{"compound": "rhombohedral ScCuO₂", "method": "r2SCAN meta-GGA", "average electron effective mass [mₑ]": 0.70}
{"compound": "SrNi₂As₂", "space_group": "I4/mmm", "system": "(101)-oriented surface, 3.9 Å film", "method": "MACE-MPA-0 (machine-learned potential)", "surface formation energy [J/m^2]": 0.64}
{"compound": "Ac₂CdO₄", "space_group": "P4₂/nmc", "method": "r2SCAN meta-GGA", "E_form [eV atom⁻¹]": -2.89}
{"compound": "RbB₂F₇", "space_group": "C2", "method": "r2SCAN meta-GGA", "optical permittivity ε_opt": 1.68, "frequency of the lowest Γ-point optical mode [1/cm]": 51, "frequency of the highest optical mode at the Γ point (LO–TO splitting included) [1/cm]": 1294}
{"compound": "YScAlN₃", "space_group": "P3m1", "method": "PBEsol on HSE06 bands + SOC", "directionally averaged electron mobility at 300 K [cm²/(V s)]": 496.6, "basal-plane electron mobility at 300 K [cm²/(V s)]": 498.7, "electron mobility μ_e in the c direction at 300 K [cm²/(V s)]": 492.3, "μ_h (300 K, directional average) [cm²/(V s)]": 308.2, "μ_h (⊥ c, 300 K) [cm²/(V s)]": 207.5, "300 K hole mobility along the crystallographic c axis [cm²/(V s)]": 509.5}
{"compound": "La₅AgTi₂O₇S₅", "space_group": "Pnma", "method": "HSE06 hybrid DFT", "calculated minimum direct band gap [eV]": 2.74, "experiment": "band gap 2.2 eV"}
{"compound": "magnesium silicide (Mg₂Si)", "space_group": "Fm-3m", "system": "-1.2% uniaxial strain along [111]", "method": "HSE03", "calculated E_g^dir [eV]": 2.390, "experiment": "unstrained Mg2Si (Fm-3m): smallest direct gap 2.17 eV"}
{"compound": "MnTi₂O₄", "space_group": "P4₁", "system": "double counting: following, kelvin: 600", "method": "PBEsol+DMFT at 600 K, paramagnetic", "paramagnetic bandgap E_g calculated with DMFT [eV]": 0.0, "maximum single-axis long-lived local moment of the paramagnetic phase from DMFT [μ_B]": 4.8}
{"compound": "Mo2AsP", "space_group": "P-6m2", "system": "on the lattice of Ta2AsP", "method": "DFT (PBEsol)", "density of states within about 0.2 eV of the Fermi energy [states/eV per atom]": 0.487, "mean magnitude of the group velocity on the Fermi surface [10⁵ m/s]": 5.242, "directionally averaged bare plasma frequency [eV]": 4.940, "ħω_p,ab [eV]": 4.548, "Drude plasma energy ħω_p along the c axis [eV]": 5.644, "ρ × λ (directional average) [10⁻¹⁶ Ω m²]": 11.74}
{"compound": "CoCu2Be2", "space_group": "I4/mmm", "method": "PBEsol with the coupling to phonons", "Sommerfeld constant γ [mJ/(mol K²)]": 3.12}
{"compound": "GeSi₃O₈", "space_group": "C2", "method": "vdW-DF-cx", "remark": "doubtful: it includes the strain energy of another functional's geometry", "E_form [eV atom⁻¹]": -2.56}
{"compound": "TbCuSn", "space_group": "P6₃mc", "method": "r2SCAN meta-GGA", "mass per unit volume [g/cm3]": 8.77, "E_hull (compound itself excluded from the hull) [meV/atom]": -78, "electronic DOS g(E_F) [per eV per atom]": 0.12}